When RbLiAgF<sub>6</sub> (P-31c, #163) is calculated with r²SCAN, the unit-cell volume is 294.9 Å³ and the number of formula units Z is 2.
When ZrCrSe<sub>4</sub> (P2/m, #10) is calculated with r2SCAN+rVV10, the volume of the unit cell (6 atoms) is 137.1 Å³.
We ran PBEsol on WMo3 (R-3m) and found that its volume of the conventional unit cell (hexagonal axes, 12 atoms) is 185.4 Å³.
We ran r2SCAN+rVV10 on Sr<sub>2</sub>Se<sub>3</sub> (P-1, #2) and found that its conventional cell volume is 148.4 Å³, its number of formula units Z is 1 and its volume per atom is 29.68 Å³.
When CoS2 (Pa-3) is calculated with r2SCAN, at 300 K with vibrations, the volume of the conventional unit cell (Z = 4) is 171.0 Å³.
We ran r2SCAN+SOC on La2PdCu (P4/mmm) and found that its unit cell volume (4 atoms) is 97.97 Å³ and its volume per atom is 24.49 Å³.
When AsTe<sub>2</sub> (C2/m, #12) is calculated with r2SCAN+D4, the unit cell volume is 356.9 Å³, the number of atoms in the cell is 12 and the volume per atom is 29.74 Å³.
When CdCrF<sub>6</sub> (R-3, #148) is calculated with r2SCAN+U, the unit cell volume (hexagonal axes) is 319.2 Å³, the number of formula units Z is 3 and the volume per atom is 13.30 Å³.
When Cu2Al3 (I4/mmm) is calculated with PBEsol, the cell volume V (Z = 2) is 137.1 Å³.
When SrCaPd<sub>2</sub>H<sub>4</sub> (P4/mmm, #123) is calculated with r²SCAN, the conventional cell volume is 102.4 Å³ and the number of formula units Z is 1.
When LuMn<sub>4</sub>P<sub>2</sub> (P4<sub>2</sub>/mnm, #136) is calculated with r²SCAN, the cell volume (14 atoms) is 196.0 Å³.
When GeSiS<sub>3</sub> (P2<sub>1</sub>/c, #14) is calculated with r²SCAN, the volume of the unit cell (Z = 4) is 493.0 Å³.